Calculated properties

| crystal | space group | functional | result |
|---|---|---|---|
| Cd2Zn3S2Se3 | Imm2 | HSE06 hybrid DFT | unit-cell volume 479.5 Å³; number of atoms in the cell 20 |
| manganic hydroxide | Cc, #9 | r2SCAN+U+rVV10 | volume of the unit cell 206.9 Å³; number of formula units Z 4 |
| Rb2TeF4Br2 | I4/mmm | HSE06 hybrid DFT | volume of the unit cell (Z = 2) 517.3 Å³ |
| PbSn2HgTe4 | Cmmm, #65 | GGA-PBEsol | conventional cell volume 489.0 Å³; number of atoms in the cell 16; volume per atom 30.57 Å³ |
| rock-salt magnesium sulphide | - | BEEF-vdW | volume of the unit cell (8 atoms) 144.6 Å³ |
| rock-salt hafnium monocarbide | - | AM05 | unit cell volume (8 atoms) 97.64 Å³ |
| Ca6SeTeS4 | C2, #5 | r2SCAN meta-GGA | conventional cell volume (Z = 2) 605.8 Å³ |
| Al3GaTeSeS2 | Cm | rev-vdW-DF2 | unit cell volume (16 atoms) 397.0 Å³; volume per atom 24.81 Å³ |
| LaPdIn2 | Cmmm, #65 | GGA-PBEsol | conventional cell volume (16 atoms) 385.5 Å³ |
| RhPSe | Pmn2_1, #31 | r2SCAN meta-GGA | unit-cell volume 101.8 Å³; number of atoms in the cell 6; volume per atom 16.97 Å³ |
| Mg2CdO3 | P-3m1, #164 | r2SCAN meta-GGA | unit-cell volume 63.00 Å³; number of atoms in the cell 6; volume per atom 10.50 Å³ |
| rock-salt titanium monocarbide | - | PET-OMAD-S (machine-learned potential) | volume of the conventional unit cell (8 atoms) 79.13 Å³ |
| Be4TeO7 | P6_3mc, #186 | r2SCAN meta-GGA | cell volume V (24 atoms) 217.9 Å³ |
| Sc6PtAuIn4 | I4/mmm, #139 | r2SCAN meta-GGA | unit cell volume 508.4 Å³; number of atoms in the cell 24; volume per atom 21.18 Å³ |
| K2LaNpS4 | P2/m, #10 | r2SCAN+rVV10 | unit cell volume (8 atoms) 223.2 Å³ |
| NaCdPbSb | F-43m, #216 | DFT-LDA | unit-cell volume (Z = 4) 416.6 Å³ |
| alpha-quartz silicon dioxide | - | PET-OMat-S (machine-learned potential) | unit cell volume 119.7 Å³; number of atoms in the cell 9 |
| ScAl5C4O | R3m, #160 | r2SCAN+rVV10 | conventional cell volume (hexagonal axes, Z = 3) 380.5 Å³ |
| NaBaAgSnTeS3 | P1, #1 | r2SCAN meta-GGA | volume of the conventional unit cell (8 atoms) 224.2 Å³ |
| Sc2Sb4O8BrCl | I4/mmm | rSCAN | volume of the unit cell 479.0 Å³; number of formula units Z 2; volume per atom 14.97 Å³ |
| Li4NiCrN4 | P2/c, #13 | r2SCAN meta-GGA | cell volume V (Z = 2) 207.4 Å³ |
| Zr3Ti3WSb2 | P-62m, #189 | r2SCAN meta-GGA | volume of the conventional unit cell 182.0 Å³; number of formula units Z 1; volume per atom 20.22 Å³ |
| NaZrS2 | R3m, #160 | GGA-PBE | unit cell volume (hexagonal axes, 12 atoms) 243.7 Å³ |
| Hg5O2 | P-1 | rVV10 | unit cell volume (7 atoms) 147.8 Å³ |